Task: estimate the HSE06+D3(BJ) result for HfPtSSe<sub>3</sub> in Pm, No. 6.
Answer: volume of the unit cell 125.7 Å³ and number of atoms in the cell 6

Q: What does GFN1-xTB (tight binding) give for CGe<sub>9</sub>Si<sub>2</sub> in P3m1, No. 156?
A: The volume of the conventional unit cell is 264.4 Å³ and the number of atoms in the cell is 12.

Q: What does rMS-RPBEl give for CoNiW<sub>2</sub>As<sub>4</sub> in P-3m1, No. 164?
A: The volume of the conventional unit cell is 119.1 Å³ and the number of atoms in the cell is 8.

Task: estimate the rigid-ion Morse (force field) result for Zn2SnO4 in Pbam.
Answer: unit-cell volume 159.0 Å³ and number of formula units Z 2

Task: estimate the optB88-vdW result for Heusler LuPd<sub>2</sub>Sn.
Answer: cell volume V (16 atoms) 307.7 Å³ and volume per atom 19.23 Å³

Q: What does WC give for monoclinic HfO<sub>2</sub>?
A: The unit cell volume is 136.5 Å³ and the number of formula units Z is 4.

Task: estimate the DFT-r2SCAN result for HfTa10O25 in P-4m2.
Answer: unit cell volume 490.0 Å³ and number of atoms in the cell 36

Q: What does r2SCAN+U give for Ba<sub>3</sub>CaCo<sub>2</sub>O<sub>8</sub> in P-3m1, No. 164?
A: The unit cell volume is 227.2 Å³ and the number of formula units Z is 1.

Q: What does DFT-PBEsol give for KBa<sub>3</sub> in Fm-3m, No. 225?
A: The conventional cell volume (16 atoms) is 982.2 Å³.

Q: What does SevenNet-0+D3(BJ) (machine-learned potential) give for KScTi<sub>2</sub>O<sub>6</sub> in Amm2, No. 38?
A: The unit-cell volume (Z = 2) is 237.4 Å³.

Task: estimate the DFT-r2SCAN result for Cr<sub>5</sub>Rh in Cmmm, No. 65.
Answer: volume of the conventional unit cell (12 atoms) 160.4 Å³

Task: estimate the DFT-r2SCAN result for ScAlN<sub>2</sub> in Pmn2<sub>1</sub>, No. 31.
Answer: unit-cell volume 95.38 Å³, number of atoms in the cell 8 and volume per atom 11.92 Å³